{"formula": "Ca1 Te4 Y3", "sg": "Cmmm, No. 65", "xc": "r2SCAN+rVV10", "calculated band gap [eV]": 0.00}
{"formula": "Ca1 Fe2 Np1 O6", "sg": "P1, No. 1", "xc": "HSE06", "calculated band gap [eV]": 1.36}
{"formula": "Ti4Ta4CrMo", "sg": "P-1", "case": "-1.2% biaxial strain in the (001) plane", "xc": "HSE06", "calculated band gap [eV]": 0.00}
{"formula": "Nb1 V3 W2", "sg": "P3m1, No. 156", "xc": "TPSS", "calculated band gap [eV]": 0.00}
{"formula": "Ba4 Cd3 S10 Tb2", "sg": "Cmc21, No. 36", "xc": "HSE06", "remark": "4f levels left out", "calculated band gap [eV]": 2.70}
{"formula": "C6HF3N4", "sg": "P212121, No. 19", "xc": "HSE06", "calculated band gap [eV]": 4.43}
{"formula": "Br6 Cd1 Cu1 Tl2", "sg": "I4/m, No. 87", "xc": "HSE06", "calculated band gap [eV]": 1.73}
{"formula": "hexagonal lanthanum(III) oxide", "case": "under +3.6% shear between [0001] and [1-100]", "xc": "HSE06", "calculated band gap [eV]": 5.28, "expt.": "unstrained La2O3 (P-3m1): band gap = 5.4 eV"}
{"formula": "Cl2 Cu1 O12 Te4 Zn4", "sg": "P-1, No. 2", "xc": "r2SCAN+U", "calculated band gap [eV]": 2.15}
{"formula": "MgZrZn", "sg": "P4/nmm", "case": "+1.5% shear strain between [100] and [001]", "xc": "BLYP", "calculated band gap [eV]": 0.00}
{"formula": "Co2IrPt", "sg": "R-3m", "xc": "r2SCAN", "calculated band gap [eV]": 0.00}
{"formula": "F6 Nb1 V1", "sg": "I4/mmm, No. 139", "case": "under uniaxial strain of +0.5% in the [110] direction", "xc": "HSE06", "remark": "doubtful", "calculated band gap [eV]": 2.21}